Calculations on SrGa₂BiAs (space group R3̄m) with r²SCAN+rVV10 yield a unit cell volume (hexagonal axes) of 828.6 Å³ and a number of atoms in the cell of 30.
Calculations on Mg₃Cd₂O₅ (space group C2/m) with r²SCANh yield a unit cell volume of 217.4 Å³ and a number of atoms in the cell of 20.
Calculations on Ga₂NCl (space group P6̄m2) with LDA yield a unit cell volume of 151.8 Å³ and a number of formula units Z of 2.
Calculations on BaSrMgH₆ (space group P3m1) with r²SCAN yield a unit cell volume of 118.1 Å³ and a number of atoms in the cell of 9.
With r²SCAN+U, we obtain for ZrV₂O₅ (space group Cmc2₁) a unit cell volume (Z = 4) of 398.4 Å³.
Calculations on Y4ZnN4O (space group P-43m) with SevenNet-0 (machine-learned potential) yield a unit cell volume of 147.4 Å³ and a number of formula units Z of 1.
With GGA-PBEsol, we obtain for Zr₂Ta₆Rh (space group Immm) a unit cell volume of 322.1 Å³ and a number of atoms in the cell of 18.
Calculations on Ca₂Rh₆B (space group Fm3̄m) with GGA-PBEsol yield a unit cell volume (Z = 4) of 527.6 Å³ and a volume per atom of 14.66 Å³.